Computed values

| crystal | space group | case | method | remark | result |
|---|---|---|---|---|---|
| AsNi2Se2 | - | atomically thin sheet, two layers, parallel, Se over Se | r2SCAN+D3(BJ) | - | D(E) averaged from about 0.2 eV below to about 0.2 eV above EF 0.471 states/eV per atom; bilayer binding energy 0.349 J/m^2 |
| Cu3S2Se2Ta(010) slab | Cmm2, No. 35 | - | DFT (r2SCAN) | - | surface energy per unit area 0.64 J/m^2 |
| TeAsCl | P63mc | - | GAM | - | theoretical Eg^dir 1.302 eV |
| HgCd4Te5 | R3m | holes | r2SCAN + spin-orbit coupling | The undoped crystal's own electrons and holes change the coefficient by 10 μV/K or more up to 10¹⁸ per cm³ at 600 K and up to 10¹⁹ at 900 K, and the second set's often at heavier doping and lower temperature too. Those values, of which some even have their sign reversed, hang on the gap, and on giving electrons and holes the same relaxation time. r2SCAN usually makes a gap too narrow. HSE06 gives these bands a gap of 0.75 eV | Seebeck coefficient S at T = 300 K and doping concentration 1e+18 cm⁻³ 399 uV/K; Seebeck coefficient S at T = 300 K and doping concentration 1e+19 cm⁻³ 215 uV/K; Seebeck coefficient S at T = 300 K and doping concentration 1e+20 cm⁻³ 77 uV/K |
| MgV4O9 | P4/n | - | r2SCAN+U | - | hole effective mass mh* in the (001) plane 18 m_e; mh* (∥ c) 42 m_e |
| glassy SnO2–In2O3 (73.4 mol% SnO2, 26.6 mol% In2O3) | - | - | r2SCAN+rVV10 | a learned potential made the glass | ρ 6.627 g cm⁻³; Young's modulus 116.690 GPa; mean cation coordination number 5.757; mean bond distance 2.103 Å; E_form -1.757 eV atom⁻¹ |
| D022 Al3Ta | I4/mmm, No. 139 | Mn-on-Ta substitution (Mn_{Ta}), 20% Mn | DFT-PBEsol | - | D(E) averaged from about 0.4 eV below to about 0.4 eV above EF 0.229 states/eV per atom; spin polarisation near the Fermi level 2.74 %; total spin moment per cell 2.109 μB; maximum local spin moment 2.220 μB |
| CdF8H4Zn | F222, No. 22 | - | hybrid DFT (HSE06) | - | volume 9.6 Å3/atom |
| cubic perovskite LaNiO3 | - | - | r2SCAN+U | - | magnetic moment on the nickel atom 1.18 μB; magnetic moment on the oxygen atom -0.08 μB |
| Sn2SSe3 | Cm | Cm order with 46% unlike pairs | HSE06+D3(BJ) | - | theoretical VBM–CBM gap 2.41 eV |
| rock-salt PbSe(210) slab | Fm-3m, No. 225 | terminated by PbSe over PbSe, from the bulk band edges | r2SCAN+rVV10 | - | valence band maximum below the vacuum level 4.52 eV |
| AlNbO4 | P21212 | +1% biaxial strain in the (100) plane | vdW-DF-cx | - | theoretical VBM–CBM gap 2.11 eV |
| Nb2P4O15 | P21 | electrons | r2SCAN + spin-orbit coupling | The electrons are so heavy that they may hop rather than move in bands, which the calculation assumes | maximum PF/τ at 300 K 3.2 ×10¹⁰ W/(m K² s); maximum PF/τ at 600 K 2.8 ×10¹⁰ W/(m K² s); maximum PF/τ at 900 K 2.3 ×10¹⁰ W/(m K² s) |
| B2BiO6Sc | R-3, No. 148 | - | DFT (r2SCAN) | - | B 2p orbital occupancy per atom 1.0; occupied B 2p band center relative to the valence band maximum -4.85 eV; O 2p orbital occupancy per atom 5.0; occupied O 2p band center relative to the valence band maximum -3.23 eV |
| Ag2GaMg4 | R-3m, No. 166 | - | DFT (r2SCAN) | - | resistivity × MFP, worst axis 13.8 ×10⁻¹⁶ Ω m² |
| CaO12Rh2Sr7 | R32, No. 155 | - | DFT (r2SCAN) | - | average QTAIM charge of Sr 1.57 e; average QTAIM charge of Ca 1.51 e; average QTAIM charge of Rh 1.46 e; average QTAIM charge of O -1.29 e |
| BiRhSb | P21/c, No. 14 | - | DFT (r2SCAN) | - | ε″ (interband, 3 eV) 21; ε″ (interband, 5 eV) 7.6 |
| CeN2Sr | R-3m, No. 166 | at 300 K | DFT (r2SCAN) | - | median MFP of heat-carrying phonons 18 nm; median group speed of heat-conducting phonon modes 2.9 km/s; median phonon lifetime (heat-carrying modes) 5.9 ps |
| Cd2Th | P6/mmm, No. 191 | - | DFT (r2SCAN) | - | ε″ (interband, 0.5 eV) 49; ε″ (interband, 0.75 eV) 45; ε″ (interband, 1 eV) 27; ε″ (interband, 1.25 eV) 32; ε″ (interband, 1.5 eV) 37; ε″ (interband, 2 eV) 30 |
| CeNi2Sn2 | I4/mmm, No. 139 | - | DFT (r2SCAN) | - | ε″ (interband, 0.5 eV) 57; ε″ (interband, 0.75 eV) 34; ε″ (interband, 1 eV) 19; ε″ (interband, 1.25 eV) 16; ε″ (interband, 1.5 eV) 14; ε″ (interband, 2 eV) 9.0 |
| Ba2Sb | I4/mmm, No. 139 | - | r2SCAN+rVV10 | without LO-TO splitting | top zone-centre optical mode 109 1/cm |
| cubic perovskite CaH3Rb | - | +2.4% biaxial strain in the (001) plane, other dimensions held | DFT (LDA) | doubtful | average electron effective mass 0.49 m_e |
| CoIrO4 | Cmmm, No. 65 | - | r2SCAN+U | - | modulus of rigidity (G) 84.1 GPa; Young's modulus 218 GPa; Poisson's ratio (μ) 0.30; mass density 8.37 g cm⁻³; B 173 GPa; elastic anisotropy (universal index) 2.2 |
| La2Mo2O9 | P1 | holes | HSE06 + spin-orbit coupling | - | Seebeck coefficient S at T = 900 K and doping concentration 1e+18 cm⁻³ 756 uV/K; Seebeck coefficient S at T = 900 K and doping concentration 1e+19 cm⁻³ 558 uV/K; Seebeck coefficient S at T = 900 K and doping concentration 1e+20 cm⁻³ 359 uV/K; Seebeck coefficient S at T = 900 K and doping concentration 1e+21 cm⁻³ 158 uV/K |